Compound; Space group; Theory; Result
Cs5Ta2Nb3O10F10; I4/m; r²SCAN; "volume of the conventional unit cell 2118 Å³; number of formula units Z 4; volume per atom 17.65 Å³"
MgBe2P2; P-3m1, trigonal; HSE; "volume of the conventional unit cell 70.88 Å³; number of atoms in the cell 5"
Cd3SnSe4; Cmmm, orthorhombic; PET-OMat-S (machine-learned potential); volume of the conventional unit cell (Z = 2) 395.5 Å³
GdMn4Al8; I4/mmm; r²SCAN; "volume of the conventional unit cell 408.5 Å³; number of formula units Z 2"